DFT results

r2SCAN meta-GGA run on AmPd2Au3 (P6/mmm) finished: electric field gradient Vzz at Pd = -7.36 ×10²¹ V/m², Pd-site field-gradient asymmetry parameter = 0.00, magnitude of CQ(Pd) = 117 MHz, highest NQR transition frequency for Pd = 35.2 MHz
r2SCAN meta-GGA run on MgCuGa5 (P4/mmm) finished: electric field gradient Vzz at Mg = 0.24 ×10²¹ V/m², Mg-site field-gradient asymmetry parameter = 0.00, magnitude of CQ(Mg) = 1.13 MHz, highest NQR transition frequency for Mg = 0.339 MHz, electric field gradient Vzz at Cu = 0.56 ×10²¹ V/m², Cu-site field-gradient asymmetry parameter = 0.00
r2SCAN meta-GGA run on LaPdAl3 (I4mm) finished: electric field gradient Vzz at La = 7.21 ×10²¹ V/m², La-site field-gradient asymmetry parameter = 0.00, magnitude of CQ(La) = 35.9 MHz, highest NQR transition frequency for La = 7.69 MHz
r2SCAN meta-GGA run on Pt2AgZn2 (P4/mbm) finished: electric field gradient Vzz at Ag = 6.84 ×10²¹ V/m², Ag-site field-gradient asymmetry parameter = 0.00, electric field gradient Vzz at Zn = -5.43 ×10²¹ V/m², Zn-site field-gradient asymmetry parameter = 0.70, magnitude of CQ(Zn) = 16.0 MHz, highest NQR transition frequency for Zn = 4.45 MHz
r2SCAN+rVV10 run on C6H20I4N2O2Pb (P21/c) finished: electric field gradient Vzz at O = -17.1 ×10²¹ V/m², O-site field-gradient asymmetry parameter = 0.83, magnitude of CQ(O) = 10.6 MHz, highest NQR transition frequency for O = 2.88 MHz
r2SCAN meta-GGA run on BaCo8P4 (I4/m) finished: electric field gradient Vzz at Ba = 13.0 ×10²¹ V/m², Ba-site field-gradient asymmetry parameter = 0.00, magnitude of CQ(Ba) = 74.4 MHz, highest NQR transition frequency for Ba = 37.2 MHz, electric field gradient Vzz at P = -3.21 ×10²¹ V/m², P-site field-gradient asymmetry parameter = 0.35
r2SCAN+rVV10 run on Tl2(OH)Br (P21/m) finished: electric field gradient Vzz at O = 11.1 ×10²¹ V/m², O-site field-gradient asymmetry parameter = 0.13, magnitude of CQ(O) = 6.87 MHz, highest NQR transition frequency for O = 2.06 MHz, electric field gradient Vzz at H = 4.23 ×10²¹ V/m², H-site field-gradient asymmetry parameter = 0.00
r2SCAN+U run on Fr2Li2CoO4 (P-1) finished: electric field gradient Vzz at Co = 4.74 ×10²¹ V/m², Co-site field-gradient asymmetry parameter = 0.99, magnitude of CQ(Co) = 48.1 MHz, highest NQR transition frequency for Co = 9.22 MHz